Calculated properties

When antiperovskite Ti3InC (Pm-3m) is calculated with PBE, the conventional cell volume (5 atoms) is 77.19 Å³ and the volume per atom is 15.44 Å³.
When NaYIn2Br6 (R3) is calculated with LDA, the conventional cell volume (hexagonal axes) is 933.4 Å³, the number of atoms in the cell is 30 and the volume per atom is 31.11 Å³.
When As2S (P-1) is calculated with r2SCAN+rVV10, the conventional cell volume (6 atoms) is 147.2 Å³ and the volume per atom is 24.54 Å³.
When Pt2TiCu9 (P4/mmm) is calculated with PW91, the conventional cell volume is 155.3 Å³, the number of formula units Z is 1 and the volume per atom is 12.94 Å³.
When ordered BaTeSe0.5S0.5 (P1) is calculated with r2SCAN, the conventional cell volume is 220.9 Å³ and the number of atoms in the cell is 6.
We ran r2SCAN on CoNi2 (R-3m) and found that its conventional cell volume (hexagonal axes) is 95.40 Å³, its number of formula units Z is 3 and its volume per atom is 10.60 Å³.
When KBa2NH2 (R-3m) is calculated with r2SCAN+rVV10, the conventional cell volume (hexagonal axes, 18 atoms) is 401.8 Å³.
When Y2NbVO8 (I-4m2) is calculated with PET-MAD-S 1.6 (machine-learned potential), the conventional cell volume (24 atoms) is 334.8 Å³.
We ran r2SCAN on Co7Ge (Cmmm) and found that its conventional cell volume is 178.9 Å³ and its number of atoms in the cell is 16.
When BaYCuTe3 (Cmcm) is calculated with r2SCAN, the conventional cell volume (24 atoms) is 757.2 Å³.
When orthorhombic L-cysteine (C3H7NO2S) is calculated with MACE-MPA-0+D3(BJ) (machine-learned potential), the conventional cell volume is 536.8 Å³ and the number of formula units Z is 4.
We ran r2SCAN on KY2AuO5 (P4/mbm) and found that its conventional cell volume (18 atoms) is 250.4 Å³ and its volume per atom is 13.91 Å³.